[r2SCAN meta-GGA] KCu2ZnH5 (I4/mcm, tetragonal): Bader charge of H = -0.44 e